DFT results

Crystal, Space group, System, measured, Functional, Result
LaNi3CuZn, "P2/m, #10", -, -, r²SCAN, energy above hull 4 meV/atom; cohesive energy 4.16 eV/atom; states at Fermi level 0.33 per eV per atom; unenhanced Sommerfeld coefficient 4.68 mJ/(mol K²); density 8.31 g/cm³
Ni(VO)2(PO4)2, P21/c, -, -, r2SCAN+U, vibrational entropy (50 K) 9 J/(mol K); vibrational entropy (100 K) 46 J/(mol K); vibrational entropy (200 K) 141 J/(mol K); vibrational entropy (298 K) 228 J/(mol K); vibrational entropy (600 K) 430 J/(mol K); vibrational entropy (1000 K) 604 J/(mol K)
Hf6RuRh, "I4/mmm, #139", -, -, PBEsol+DMFT, electronic heat capacity coefficient γ 21.424 mJ/(mol K²)
TaCo4Ga3, "I4/mmm, #139", -, -, PBEsol+DMFT, electronic heat capacity coefficient γ 52.256 mJ/(mol K²)
SnNbF6, "C2/m, #12", -, -, "PET-OMat, harmonic, on a structure that the potential relaxed and DFT didn't", ratio of the lowest phonon gap's upper edge to its lower (1 if there is no gap) by a learned potential 1; zero-point energy by a learned potential 44.0 meV per atom; vibrational entropy at 298 K by a learned potential 219.2 J/(mol K)
Y4Au5In, "P4/mmm, #123", -, -, r²SCAN, energy above hull 110 meV/atom; cohesive energy 4.41 eV/atom; states at Fermi level 0.55 per eV per atom; unenhanced Sommerfeld coefficient 12.9 mJ/(mol K²); density 10.72 g/cm³; formation energy with spin-orbit coupling -0.831 eV/atom
CaRhPdP2, "I-4m2, #119", -, -, r²SCAN, energy above hull 63 meV/atom; cohesive energy 4.64 eV/atom; states at Fermi level 0.47 per eV per atom; unenhanced Sommerfeld coefficient 5.55 mJ/(mol K²); density 6.45 g/cm³
Cu8In6RhSnO16, R-3m, temperature: 300, -, "PET-OMAD, anharmonic (SCPH), at 300 K, on a structure that the potential relaxed and DFT didn't", volume at 300 K by SCPH in a learned potential 13.52 Å³ per atom; vibrational entropy at 300 K by SCPH in a learned potential 794 J/(mol K)
Nb7W, "I4/mmm, #139", -, -, PBEsol+DMFT, electronic heat capacity coefficient γ 25.304 mJ/(mol K²)
Ru2Si, Pnma, -, density = 9.749 g/cm³ (X-ray), r²SCAN, energy above hull 39 meV/atom; cohesive energy 6.15 eV/atom; states at Fermi level 0.73 per eV per atom; unenhanced Sommerfeld coefficient 5.13 mJ/(mol K²); density 9.81 g/cm³
CaLa3N, "Pm-3m, #221", -, -, r2SCAN+rVV10, energy above hull 98 meV/atom; cohesive energy 4.49 eV/atom; states at Fermi level 1.13 per eV per atom; unenhanced Sommerfeld coefficient 13.30 mJ/(mol K²); density 5.34 g/cm³
NbPd8, "I4/mmm, #139", -, -, PBEsol+DMFT, electronic heat capacity coefficient γ 10.422 mJ/(mol K²)